Computed values

compound	symmetry	case	method	remark	result
magnesium gallium telluride MgGa2Te4	I-4, No. 82	at T = 300 K	r2SCAN+rVV10	-	κL along a in a single 100 nm grain 2.1 W/mK; b-axis κph within one 100 nm crystallite 2.1 W/mK; lattice thermal conductivity along the c axis within a single 100 nm grain 2.9 W/mK
monoclinic NdB3O6(10-1) on a cubic Si(110) substrate, coincidence cell 2	-	-	r2SCAN+rVV10 with HSE06 band edges	4f levels left out	valence band step from Si to NdB3O6 -3.24 eV; conduction band step from Si to NdB3O6 3.09 eV
ordered Ta0.5Nb2.5Ru2	C2/m, No. 12	-	r2SCAN	-	absorption cross section per unit volume of a small sphere in water from 400 to 700 nm 8.0 μm²/μm³; absorption cross section per unit volume of a small sphere in water from 700 to 1350 nm 3.0 μm²/μm³
CuInTeS	I2_12_12_1, No. 24	-	r2SCAN+SOC	The undoped crystal's own electrons and holes change the coefficient by 10 μV/K or more up to 10¹⁸ per cm³ at 300 K, up to 10¹⁹ at 600 K and up to 10²⁰ at 900 K, and the second set's often at heavier doping and lower temperature too. Those values, of which some even have their sign reversed, hang on the gap, and on giving electrons and holes the same relaxation time. r2SCAN usually makes a gap too narrow. HSE06 gives these bands a gap of 0.71 eV	intrinsic Seebeck coefficient at 300 K with DOS scattering -246 μV/K; intrinsic Seebeck coefficient at 600 K with DOS scattering -123 μV/K; intrinsic Seebeck coefficient at 900 K with DOS scattering -85 μV/K
Ba2ZnTeS5	Cmc2_1, No. 36	-	r2SCAN+rVV10	-	energy above the convex hull 54 meV per atom; E_coh 3.99 eV per atom; density 4.54 g/cc; formation enthalpy with spin-orbit coupling -1.315 eV per atom
AgGeS2	Pmn21	-	r2SCAN	-	λ at the reflectance dip 430 nm; reflectance at the local minimum of the reflection spectrum 24 %
RaGaH5	P21	-	r2SCAN+SOC	-	r2SCAN-calculated gap including spin-orbit effects 3.87 eV
half-Heusler LiMgP	F-43m, No. 216	(100) facet	r2SCAN	-	surface ionization potential 4.19 eV
iridium tin telluride IrSnTe4	C2/m, No. 12	ordered P2/m structure with 0% unlike-atom pairs	HSE06	doubtful: it includes the strain energy of another functional's geometry	energy relative to the ordered C2/m structure 48.26 meV per atom
ZnCrTiSe3S	Cmcm, No. 63	-	r2SCAN+rVV10	-	density 5.10 g/cc; ΔE vs. competing phases 19 meV per atom; E_coh 4.17 eV per atom
francium thallium bromide FrTlBr2	R-3m, No. 166	-	r2SCAN+rVV10	-	heat of formation -1.42 eV per atom
Pt(001) on SrF2(110) (fluorite structure)	-	-	r2SCAN+rVV10 with HSE06 band edges	-	electron injection barrier 4.88 eV
InGaP2(110) covered by Sr5Ge3	-	-	r2SCAN	-	interfacial energy -0.20 J/m2
Li2YSbTe2Se2	P2/m, No. 10	-	r2SCAN	-	density 5.022 g/cc; mean nearest-neighbour distance 2.886 angstrom; lattice parameter a 7.225 angstrom; b 4.217 angstrom; unit-cell parameter c 7.310 angstrom; cell angle beta (conventional cell) 108.8 °
intermetallic La7IrPt4	Cm, No. 8	-	r2SCAN	-	heat of formation -1.03 eV per atom
BeZnSn2As4	I-42m	-	r2SCAN	-	phonon cut-off frequency ν_max 495 cm⁻¹; highest zone-centre LO frequency 488 cm⁻¹; first moment of the normalized phonon density of states 196 cm⁻¹; first-moment Debye temperature 376 K; largest phonon band gap 172 cm⁻¹; phonon zero-point energy EZP 36.5 meV per atom
alpha-Si3N4	-	Al-for-Si substitution (AlSi), crystallographic site 6c, frac. coords. [0.09, 0.83, 0.29]	HSE06	further charges may be stable	(−1/0) charge transition level above the VBM 0.74 eV; (−1/0) charge transition level below the CBM 5.39 eV
Ba2SrZn	P4/mmm	-	r2SCAN	-	minimum barium–zinc bond distance d_min 3.52 angstrom; shortest Sr–Sr bond length 4.18 angstrom
ordered ZnGa2.5Al0.5	Immm, No. 71	-	r2SCAN	-	shear modulus 9.2 GPa; E 26.4 GPa; ν 0.43; density 6.35 g/cc; bulk modulus 66.3 GPa; universal anisotropy index A^U 1.7
Al11O15N	P1, No. 1	-	r2SCAN	-	V/N 9.2 A^3/atom
zirconium gold indium nitride Zr4AuInN2	P-6m2, No. 187	-	HSE06	-	N(E) within ~0.2 eV of EF 0.327 states/eV per atom
sodium copper sulfide Na3Cu4S4	Pbam, No. 55	-	r2SCAN	-	Cu 3d projected DOS at the Fermi level (states/eV per Cu atom) 0.38; S 3p projected DOS at the Fermi level (states/eV per S atom) 0.39
protactinium uranium arsenide PaUAs4	P4mm, No. 99	-	r2SCAN	-	heat of formation -0.98 eV per atom
zinc beryllium sulfide ZnBeS2	I-42d, No. 122	-	r2SCAN	-	Pugh's ratio B/G 1.75; vl 6.71 km/s; transverse speed of sound 3.83 km/s; average sound speed v_avg 4.25 km/s; Debye temperature 494 K; κ_min 1.2 W/mK